Simulation summary

PBE with saddles gives 6-nm TaC containing Cl-doped Σ5(210) grain boundaries a dissolution energy of Cu of 0.483 eV.